Simulation summary

MgGeTeO₆ in P3̄1c
functional: r2SCAN meta-GGA
conventional cell volume: 194.6 Å³
number of atoms in the cell: 18